Computed values

| crystal | space group | functional | remark | result |
|---|---|---|---|---|
| Cr2SiOSe4 | P21 | r2SCAN+rVV10 | - | cell volume V 356.2 Å³; number of formula units Z 2 |
| HfNb6Mo5 | P-3m1, #164 | DFT-r2SCAN | - | cell volume V 205.3 Å³; number of formula units Z 1 |
| CdMg7S6Se2 | P3m1 | DFT-PBEsol | - | cell volume V 378.9 Å³; number of formula units Z 1; volume per atom 23.68 Å³ |
| Mn8FeCoZn2 | I4/mmm, #139 | PET-OMat-S (machine-learned potential) | not the ground state | cell volume V 289.3 Å³; number of formula units Z 2 |